First-principles data

r2SCAN meta-GGA run on TmCr4Al8 (I4/mmm) finished: mean-field ordering temperature excluding 4f moments = 2790 K, Curie-Weiss temperature ΘCW (4f moments not included) = -1560 K, magnon bandwidth W = 603 meV